Task: estimate the DFT-PBEsol result for rhombohedral ordered Mg0.5Zn0.5Sn0.5Ge0.5O3 [R3].
Answer: cell volume V (hexagonal axes) 319.5 Å³ and number of atoms in the cell 30

Q: What does DFT-PBEsol give for Ca2NiWO6 [P21/c]?
A: The cell volume (20 atoms) is 224.4 Å³.

Q: What does Tersoff (force field) give for 4H-Si?
A: The unit-cell volume (8 atoms) is 160.3 Å³ and the volume per atom is 20.04 Å³.

Task: estimate the RPBE result for rock-salt InN.
Answer: volume of the unit cell (8 atoms) 106.9 Å³